Simulation summary

We ran GGA-PBE on TiSiO4 (titanium orthosilicate) [#109] and found that its conventional cell volume is 224.4 Å³, its number of formula units Z is 4 and its volume per atom is 9.349 Å³.

When AlB5P6 [Amm2] is calculated with PBE+D3(BJ), the conventional cell volume is 392.3 Å³ and the number of atoms in the cell is 24.

We ran LDA on C15 ScIr2 [#227] and found that its conventional cell volume is 385.0 Å³ and its number of atoms in the cell is 24.

When K2ThAu2Te4 [#12] is calculated with r²SCAN, the conventional cell volume is 621.6 Å³ and the number of atoms in the cell is 18.

When MgAl2Te4 [I-4] is calculated with r²SCAN, the conventional cell volume is 460.9 Å³, the number of formula units Z is 2 and the volume per atom is 32.92 Å³.

When ScGaB2O6 [#148] is calculated with GGA-PBEsol, the conventional cell volume (hexagonal axes, 30 atoms) is 278.6 Å³.

We ran MACE-MPA-0 (machine-learned potential) on InP (indium(III) phosphide) [#140] and found that its conventional cell volume (16 atoms) is 342.4 Å³ and its volume per atom is 21.40 Å³.

We ran PET-MAD-S 1.6 (machine-learned potential) on GeSi4 [#119] and found that its conventional cell volume is 412.8 Å³, its number of formula units Z is 4 and its volume per atom is 20.64 Å³.

When alpha-cristobalite silicon dioxide is calculated with GGA-PBEsol (remark: doubtful), the conventional cell volume is 179.5 Å³ and the number of atoms in the cell is 12.

We ran PET-OMat-S (machine-learned potential) on Ga3AlN4 [Pmm2] and found that its conventional cell volume (8 atoms) is 91.75 Å³ and its volume per atom is 11.47 Å³.

When Bi4Ir6O19 [I23] is calculated with r²SCAN, the conventional cell volume (58 atoms) is 727.9 Å³.

When KLi2FeO3 [Cmcm] is calculated with PBE+U, the conventional cell volume (28 atoms) is 350.6 Å³.